Holes in CaAuBi (F-43m) was studied in HSE06 + SOC, where its Seebeck coefficient S at room temperature and doping concentration 1e+18 cm⁻³ equals -41 μV/K, its Seebeck coefficient S at room temperature and doping concentration 1e+19 cm⁻³ equals -42 μV/K, its Seebeck coefficient S at room temperature and doping concentration 1e+20 cm⁻³ equals -44 μV/K and its Seebeck coefficient S at room temperature and doping concentration 1e+21 cm⁻³ equals 11 μV/K.

Within HSE, Co<sub>3</sub>Fe<sub>4</sub> (R-3m) (remark: doubtful: it includes the strain energy of another functional's geometry) is found to have a formation energy of -0.3 eV/atom.

The point defect Rh<sub>Mg</sub> in amorphous Al–Mg–O (28.6 at.% Al, 14.3 at.% Mg and 57.1 at.% O) was studied in HSE (remark: this method failed its lab check; a learned potential made the glass), where its CTL standard deviation across sites, (+2/+1), relative to E<sub>VBM</sub> equals 0.29 eV, its CTL standard deviation across sites, (+1/0), relative to E<sub>VBM</sub> equals 0.19 eV and its CTL standard deviation across sites, (0/-1), relative to E<sub>VBM</sub> equals 0.14 eV.

Within r²SCAN, Zn<sub>5</sub>Y<sub>2</sub>Si (Cmcm) is found to have a cell volume per atom of 18 Å³/atom.